DFT results

- chalcopyrite cadmium germanium diphosphide in I-42d, tetragonal: r2SCAN meta-GGA conventional cell volume 360.0 Å³, number of atoms in the cell 16
- ZrAl in P4/mmm, tetragonal: DFT (PBE) conventional cell volume 38.59 Å³, number of atoms in the cell 2, volume per atom 19.30 Å³
- Mg2YPt2 in I4/mmm: r2SCAN meta-GGA conventional cell volume (10 atoms) 198.2 Å³
- Rb9K28Cl37 in P-4m2: r²SCAN+rVV10 conventional cell volume 2590 Å³, number of atoms in the cell 74
- SnIrTeSe₆ in P312, trigonal: r²SCAN+rVV10 conventional cell volume 223.6 Å³, number of atoms in the cell 9, volume per atom 24.84 Å³
- WAl in Cmmm, orthorhombic: rev-vdW-DF2 conventional cell volume (4 atoms) 61.33 Å³
- hafnium silicon telluride in P4/nmm, tetragonal: optB88-vdW conventional cell volume (Z = 2) 137.0 Å³
- RbMgMnF₆ in Imma, orthorhombic: PBE+U conventional cell volume (Z = 4) 567.0 Å³
- SnGe₂SiS₈ in P-4, tetragonal: MACE-MPA-0 (machine-learned potential) conventional cell volume (12 atoms) 309.0 Å³
- CuInIr₄O₈ in F-43m, cubic: MACE-MPA-0 (machine-learned potential) conventional cell volume (56 atoms) 693.3 Å³, volume per atom 12.38 Å³
- ZrSn₃Se₈ in P-3m1, trigonal: r²SCAN+D3(BJ) conventional cell volume (Z = 1) 314.6 Å³
- Mg2Mn5STe6 in R3m: PET-OMat-S (machine-learned potential) (remark: not the ground state) conventional cell volume (hexagonal axes) 1315 Å³, number of formula units Z 3
- GaInO₃ in P6₃/mmc, hexagonal: DFT (PBE) conventional cell volume (10 atoms) 119.7 Å³, volume per atom 11.97 Å³
- Ta₃₀Ir₇Cu₃ in Pmmm, orthorhombic: r2SCAN meta-GGA conventional cell volume (Z = 1) 674.4 Å³
- Ir₃Co₄Ag in Cm, monoclinic: r2SCAN meta-GGA conventional cell volume (16 atoms) 209.5 Å³
- Ta2TiVO8 in Cm: DFT-LDA conventional cell volume 295.9 Å³, number of formula units Z 2, volume per atom 12.33 Å³